As2O2Se [I4/mmm]
functional: HSE
unit cell volume: 139.5 Å³
number of formula units Z: 2

SiGe [No. 225]
functional: revPBE
unit cell volume: 149.3 Å³
number of atoms in the cell: 8
volume per atom: 18.66 Å³

MgBi2 [No. 12]
functional: r2SCAN+rVV10
unit cell volume: 343.6 Å³
number of formula units Z: 4

InCr(BO3)2 [No. 148]
functional: r2SCAN+U+rVV10
unit cell volume (hexagonal axes): 284.4 Å³
number of formula units Z: 3
volume per atom: 9.480 Å³